Simulation summary

According to DFT (PBEsol), La3BiTe2 (#12) has a volume of the conventional unit cell (Z = 2) of 402.2 Å³ and a volume per atom of 33.52 Å³.

At the r2SCAN meta-GGA level, W2Ir3Zn (#123) shows a volume of the conventional unit cell (Z = 1) of 86.95 Å³ and a volume per atom of 14.49 Å³.

At the rigid-ion Morse (force field) level, akimotoite (MgSiO3) shows a volume of the conventional unit cell (hexagonal axes, 30 atoms) of 277.7 Å³.

According to DFT (PBEsol), ZrInN2 (#129) has a volume of the conventional unit cell (Z = 2) of 97.91 Å³.

At the r2SCAN meta-GGA level, K5Sr2P3 (#139) shows a volume of the conventional unit cell of 671.8 Å³ and a number of formula units Z of 2.

According to SevenNet-0 (machine-learned potential), GaAsO4 (#82) has a volume of the conventional unit cell (Z = 2) of 202.8 Å³.

According to vdW-DF2, PdFe2 (#71) (remark: doubtful: it relaxed to a cell whose proportions differ from the given one's by over 8%) has a volume of the conventional unit cell of 87.50 Å³ and a number of atoms in the cell of 6.

According to DFT (PBEsol), Mo2Re2H3 (#55) has a volume of the conventional unit cell of 129.9 Å³ and a number of atoms in the cell of 14.

According to PBE+D3(BJ), Bi2Sb4Te9 (#164) has a volume of the conventional unit cell (15 atoms) of 479.3 Å³.

At the DFT (PBEsol) level, TaRuCo2 (#139) shows a volume of the conventional unit cell (Z = 2) of 100.4 Å³ and a volume per atom of 12.55 Å³.

At the optB86b-vdW level, Sb4Te3S3 (Cm) shows a volume of the conventional unit cell of 570.6 Å³ and a number of formula units Z of 2.

At the EAM (force field) level, Ti2Pd3 (C2/m) shows a volume of the conventional unit cell (10 atoms) of 162.7 Å³.

According to r²SCAN+rVV10, CsCd (R-3m) has a volume of the conventional unit cell (hexagonal axes) of 673.8 Å³ and a number of formula units Z of 6.

According to DFT (PBEsol), W5Al (Cmmm) has a volume of the conventional unit cell (12 atoms) of 186.1 Å³ and a volume per atom of 15.51 Å³.

At the DFT (PBE) level, wurtzite CuI (P63mc) shows a volume of the conventional unit cell (Z = 2) of 112.4 Å³ and a volume per atom of 28.10 Å³.

At the r2SCAN meta-GGA level, Ba6V12O35(O2) (#1) shows a volume of the conventional unit cell of 854.7 Å³ and a number of atoms in the cell of 55.

According to r2SCAN meta-GGA, RuZn6 (#225) has a volume of the conventional unit cell of 416.7 Å³, a number of formula units Z of 4 and a volume per atom of 14.88 Å³.

According to DFT (PBEsol), Co8ZnInAl6 (#69) has a volume of the conventional unit cell of 748.9 Å³, a number of formula units Z of 4 and a volume per atom of 11.70 Å³.

According to r2SCAN meta-GGA, CaMnZnP2 (P3m1) has a volume of the conventional unit cell (5 atoms) of 96.20 Å³.

At the r²SCANh level, antifluorite Na2O shows a volume of the conventional unit cell (12 atoms) of 164.6 Å³ and a volume per atom of 13.72 Å³.

According to DFT (PBE), Nd3Co3Bi4 (#220) has a volume of the conventional unit cell of 968.0 Å³, a number of atoms in the cell of 40 and a volume per atom of 24.20 Å³.

According to MACE-MPA-0 (machine-learned potential), CoPtCuAl6 (#99) has a volume of the conventional unit cell (9 atoms) of 145.9 Å³.

At the PET-OMat-S (machine-learned potential) level, SrZnInCd2 (#5) shows a volume of the conventional unit cell (Z = 2) of 260.3 Å³.

At the PET-MAD-S 1.6 (machine-learned potential) level, La8Ga6AlTl (#42) shows a volume of the conventional unit cell (Z = 4) of 1826 Å³ and a volume per atom of 28.53 Å³.

At the optPBE-vdW level, LaOsSbO6 (#149) shows a volume of the conventional unit cell (9 atoms) of 130.3 Å³.

According to MACE-MPA-0 (machine-learned potential), CaAg6Pb2 (#123) has a volume of the conventional unit cell (Z = 1) of 206.7 Å³.

At the DFT-LDA level, orthorhombic CaCl2 (Pnnm) shows a volume of the conventional unit cell of 154.6 Å³, a number of atoms in the cell of 6 and a volume per atom of 25.77 Å³.

According to r2SCAN meta-GGA, luzonite-type InGa3N4 has a volume of the conventional unit cell of 99.33 Å³, a number of formula units Z of 1 and a volume per atom of 12.42 Å³.

According to r²SCAN+rVV10, Br2O5 (P21/c) has a volume of the conventional unit cell (28 atoms) of 440.2 Å³.

At the DFT-LDA level, Ca4CI4 (#139) shows a volume of the conventional unit cell of 490.8 Å³ and a number of formula units Z of 2.

At the r2SCAN meta-GGA level, Bi3W2SbO12 (#1) shows a volume of the conventional unit cell (18 atoms) of 250.0 Å³.

According to r2SCAN meta-GGA, Na2HgPb (#63) has a volume of the conventional unit cell of 460.3 Å³ and a number of formula units Z of 4.